Computed values

At the r²SCAN+U level, rhombohedral NiMnTc2O6 in R3, No. 146 shows a D_calc of 6.17 g/cm3 and a decomposition energy ΔEd (compound minus competing phases) of 24 meV atom⁻¹.
At the r²SCAN+D3(BJ) level, the (11-20) facet of hexagonal LiCuS in P63/mmc, No. 194 (t_film = 9.7 Å) shows a theoretical Eg of 2.6 eV. As measured, LiCuS (phase not stated) has an optical gap of 2.5 eV (forbidden direct transition assumed, sputtered film, optical transmission and reflection).
According to r²SCAN+rVV10, orthorhombic Na4In2H in Cmmm, No. 65 has a decomposition energy ΔEd (compound minus competing phases) of 48 meV atom⁻¹ and a density of states at the Fermi energy of 0.34 per eV per atom.
At the r²SCAN+rVV10 level, RbBiTi2O6 in I4mm shows a D_calc of 6.09 g/cm3, a decomposition energy ΔEd (compound minus competing phases) of 31 meV atom⁻¹ and a cohesive energy per atom of 5.71 eV atom⁻¹.
At the r2SCAN level, tetragonal gadolinium oxychloride in P4/nmm, No. 129 shows a volume of 17 Å³/atom.
According to PBEsol+DMFT at 600 K with a fixed double counting, tetragonal NiPd in P4/nmm, No. 129 (double counting: fixed, kelvin: 600) has a magnetic-ion contribution to the states at the poorer edge of the DMFT gap (0 if there is no gap or a wide band sets it) of 0.0 %.
At the PBEsol level, PbInNbS2 in Amm2 shows an enthalpy of formation of -0.8 eV atom⁻¹.
At the the Bethe-Salpeter equation (on r²SCAN's bands) level, orthorhombic Be(OH)F in Pmn21, No. 31 (gap: G0W0) shows a BSE binding energy of the lowest singlet exciton of 1.524 eV, an energy separation from S1 to the first bright excitonic state of 0.000 meV, a first bright exciton's total oscillator strength of 0.69 per nm³ and a singlet–triplet energy gap ΔEST of 309.3 meV.
At the r2SCAN level, hexagonal Sr3SbBO3 in P63/mmc, No. 194 shows a theoretical Eg of 2.6 eV.
At the r2SCAN level, orthorhombic Be2BO2(BO3) in Ima2, No. 46 shows an enthalpy of formation of -2.8 eV atom⁻¹.
According to PET-OMAD-S (machine-learned potential), RhAl3 in Pm-3m has a G_VRH of 50.42 GPa, a Hill-averaged Young's modulus of 134.7 GPa, an elastic stiffness coefficient c11 of 198.0 GPa, an elastic stiffness coefficient c12 of 105.7 GPa, an elastic stiffness coefficient c44 of 53.48 GPa and a νH of 0.336.
At the r²SCAN+D4 level, monoclinic GeOF2 in C2/c, No. 15 shows a net spin moment of 0.0 Bohr magnetons per atom.